Computed values

Within PET-OMAD-S (machine-learned potential), tetragonal BaPbSe<sub>2</sub> in P4/mmm, no. 123 is found to have a volume per atom of 32 Å3/atom. Within r2SCANh, orthorhombic BeN<sub>2</sub>Ti in Pnma, no. 62 is found to have a heat of formation of -1.4 eV per atom.